PBE0 gives N on O's site next to Sr on Hf's site in monoclinic HfO2 (P21/c) a trap level Et − Ev (+3/+2) of 1.43 eV and a trap level Et − Ev (-1/-3) of 3.05 eV.